crystal, symmetry, method, remark, result
Ga₅N₄Sb, I4̄m2, MACE-MPA-0 (machine-learned potential), doubtful: it relaxed to a cell whose proportions differ from the given one's by over 8%, cell volume V 292.7 Å³; number of formula units Z 2; volume per atom 14.63 Å³
Th-Pa-Ru compound Th₄Pa₃Ru₃, P6₃mc, r²SCAN, -, cell volume V 507.2 Å³; number of atoms in the cell 20; volume per atom 25.36 Å³
CuI₂ (copper iodide), P4/mmm, PBE+D3(BJ), -, cell volume V 112.2 Å³; number of atoms in the cell 3; volume per atom 37.39 Å³
V-Pd-Pt compound V₃PdPt₁₂, P4/mmm, r²SCAN, -, cell volume V 237.8 Å³; number of formula units Z 1; volume per atom 14.86 Å³
Cu-In-Al compound Cu₂InAl₃, P4̄m2, r²SCAN, -, cell volume V 101.6 Å³; number of formula units Z 1; volume per atom 16.93 Å³
GaAlN2, P3m1, r²SCAN, -, cell volume V 43.60 Å³; number of formula units Z 1
RbBrF2, P63/mmc, BLYP, doubtful: it relaxed to a cell whose proportions differ from the given one's by over 8%, cell volume V (8 atoms) 235.4 Å³; volume per atom 29.42 Å³
NbVB (niobium vanadium boride), I4/mmm, MACE-MPA-0 (machine-learned potential), -, cell volume V 143.3 Å³; number of atoms in the cell 12; volume per atom 11.94 Å³
Ti₆Sn₇O₂₆ (titanium tin oxide), C2/c, r²SCAN, -, cell volume V 1771 Å³; number of formula units Z 4; volume per atom 11.35 Å³
NaBi₃O₈ (sodium bismuth oxide), Cmmm, r²SCAN+rVV10, -, cell volume V 324.7 Å³; number of formula units Z 2
kullerudite (NiSe₂), -, r²SCAN, -, cell volume V 107.2 Å³; number of atoms in the cell 6
Cd₂Mn₂SeTe₃, P3m1, GGA-PBEsol, not the ground state, cell volume V 244.4 Å³; number of formula units Z 1; volume per atom 30.55 Å³
HfGe (hafnium germanide), Cmcm, GGA-PBEsol, -, cell volume V 142.2 Å³; number of atoms in the cell 8
PtCuAl2, P-3m1, GGA-PBE, -, cell volume V (Z = 1) 66.58 Å³
Sc-Zr-Ni compound Sc₄ZrNi₅, P4/mmm, PET-MAD-S 1.6 (machine-learned potential), -, cell volume V 157.6 Å³; number of formula units Z 1
Co-Ni compound Co₅Ni₄, I4/mmm, GGA-PBEsol, -, cell volume V 186.6 Å³; number of formula units Z 2